Computed values

delafossite CuAlO2 (R-3m)
functional: ensemble Monte Carlo (on r2SCAN's valleys corrected by HSE06)
electron v_avg from x = 0 to 50 nm under an applied field of 300 kV/cm: 1.60 10⁷ cm/s
electron drift velocity v_d at E = 300 kV/cm: 1.62 10⁷ cm/s